With hybrid DFT (HSE06), we obtain for a W dopant on a Pb site in O6Pb2TiZr (R3m) (site 3a: 0 0 0.5) a photoluminescence linewidth at 300 K for recombination of a valence-band hole with the defect in charge state +3 of 0.68 eV. With DFT (r2SCAN), we obtain for InMgZr6 (Pm-3) an electric field gradient Vzz at Mg of 0.00 ×10²¹ V/m², an electric field gradient Vzz at Zr of 10.3 ×10²¹ V/m², a Zr quadrupolar asymmetry parameter ηQ of 0.12, a size of the Zr NMR quadrupolar coupling CQ of 44.0 MHz, a highest Zr NQR frequency of 13.2 MHz and an electric field gradient Vzz at In of 0.00 ×10²¹ V/m². Calculations on GeNaNd3S7 (P63) (at T = 300 K) with DFT (r2SCAN) yield a median MFP of heat-carrying phonons of 43 nm, a median group velocity vg of the heat carriers of 2.6 km s⁻¹ and a median τph (heat carriers) of 14 ps. Calculations on Br2La2Si (P-3m1) with r2SCAN+rVV10 shifted to the HSE06 gap yield a theoretical blueshift of the absorption onset from the bandgap of 0.13 eV, a direct absorption onset at α = 10 μm⁻¹ of 0.84 eV, a direct absorption coefficient at 589 nm of 29 per μm and a theoretical maximum power conversion efficiency of a 0.5 μm thick solar cell from direct absorption of 18.0 %. Calculations on AgF11Sb2 (I4/mcm) with DFT (r2SCAN) yield a bulk modulus B0 of 30 GPa. Calculations on the F–O complex (F_O–O_i) in ordered Hf0.5Zr0.5O2 (Pc) (alloy with ordered site occupancy) with PBE0 (remark: the host may rearrange around F_O–O_i(-3)) yield an E_bind (positive means attraction) for F_O^{-1} + O_i^{-2} ⇌ (F_O-O_i)^{-3} of 1.10 eV. With hybrid DFT (HSE06), we obtain for the (010) surface plane of AuGaZr (Pnma) (t_film = 8.0 Å) a theoretical Eg of 0.00 eV. Calculations on the (110) surface of HfTaSi (Pnma) with DFT (r2SCAN) yield a WF of 3.98 eV. Calculations on HI2Na (Pnma) with r2SCAN+rVV10 yield a size of the H NMR quadrupolar coupling CQ of 0.034 MHz and a highest H NQR frequency of 0.026 MHz. Calculations on GaGdO12Rb2Si4 (C2/c) with DFT (r2SCAN) yield an energy separation to the next valence band of the same spin of 0.00 eV. With DFT (r2SCAN), we obtain for Ag2GaAlO4 (P-3m1) (at 600 K) a grain-interior phonon thermal conductivity parallel to a at 100 nm grain size of 10 W/m·K, an intragrain lattice thermal conductivity along b for a grain size of 100 nm of 10 W/m·K and a κL ∥ c (within one 100 nm grain) of 7.3 W/m·K. With hybrid DFT (HSE06), we obtain for interstitial Ge in orthorhombic GeN2Zn a transition level ε(+1/+2) measured from the VBM of 2.43 eV, a transition level ε(+1/+2) measured down from the CBM of 0.82 eV, a transition level ε(0/+1) measured from the VBM of 2.60 eV and a donor ionization energy (0/+1) of 0.65 eV. With DFT (r2SCAN), we obtain for Au2Cs2HfSe4 (C222) (lattice fixed to that of Cs2Ag2HfSe4) a theoretical minimum direct band gap of 1.590 eV. With r2SCAN+rVV10, we obtain for Cu4HfTe4 (I-42m) a conduction-band effective mass of 0.83 mₑ. Calculations on NiS4Ti2 (C2/m) with DFT (r2SCAN) yield an rms displacement of Ni along the a axis at 298 K of 0.094 Å, a r.m.s. amplitude of vibration of nickel parallel to the b axis at 298 K of 0.096 Å, an rms displacement of Ni along c at 298 K of 0.097 Å, an rms displacement of Ti along the a axis at 298 K of 0.079 Å, a r.m.s. amplitude of vibration of titanium parallel to the b axis at 298 K of 0.085 Å and an rms displacement of Ti along c at 298 K of 0.083 Å. Calculations on ordered Sr0.5Ca0.5Ir (Amm2) with DFT (r2SCAN) yield a V/N of 26.3 Å³ per atom. Calculations on a C antisite on the Al site in Al3BC3 (P63cm) (Wyckoff position 4b at (1/3, 2/3, 0.03)) with r2SCAN with HSE06 band edges yield a N_unpaired (q = +1) of 0.00 and a N_unpaired (q = 0) of 1. With DFT (r2SCAN), we obtain for HgO3Te (P-1) an electron Fröhlich parameter αe of 2.90, an Eb (electron polaron) of 116 meV, a polaronic electron mass of 1.7 mₑ, an αh of 4.29, a h⁺ polaron binding energy of 174 meV and an average LO phonon energy of 38 meV. With DFT (r2SCAN), we obtain for Co2CuLa2 (Immm) an elastic stiffness constant C44 of 12.5 GPa, an elastic stiffness constant C55 of 11.0 GPa and an elastic stiffness constant C66 of 27.2 GPa. With r2SCAN+rVV10, we obtain for Bi5GaZn2 (Cm) a D_calc of 9.45 g/cm3, an energy above the convex hull of competing phases of 123 meV/atom, an E_coh per atom of 2.27 eV/atom and a N(EF) of 0.38 per eV per atom. Calculations on CV3Zr (Pnma) with DFT (r2SCAN) yield an electric field gradient Vzz at Zr of -1.94 ×10²¹ V/m², a Zr quadrupolar asymmetry parameter ηQ of 0.78, a size of the Zr NMR quadrupolar coupling CQ of 8.24 MHz, a highest Zr NQR frequency of 2.26 MHz, an electric field gradient Vzz at C of -0.39 ×10²¹ V/m² and a C quadrupolar asymmetry parameter ηQ of 0.57. Calculations on AuBr2K3 (I4/mmm) with r2SCAN+rVV10 yield a V/N of 35.2 Å³ per atom. Calculations on Sc4Cu3AgO8 (Imm2) with SevenNet-0 (machine-learned potential) yield a ΔEf of -2.38 eV/atom. With DFT (r2SCAN), we obtain for Hf4Al2CN (P-3m1) a N(EF) with SOC of 0.37 per eV per atom and an atomisation energy per atom including spin-orbit effects of 6.43 eV/atom.